Calculated properties

Within r²SCAN+U, β-cobalt oxyhydroxide is found to have an average partial charge on cobalt by Bader partitioning of 1.53 e, an average partial charge on oxygen by Bader partitioning of -1.09 e and an average partial charge on hydrogen by Bader partitioning of 0.65 e.

RbCO<sub>3</sub> in C2/c, monoclinic was studied in r2SCAN, where its average partial charge on rubidium by Bader partitioning equals 0.90 e, its average partial charge on carbon by Bader partitioning equals 2.31 e and its average partial charge on oxygen by Bader partitioning equals -1.07 e.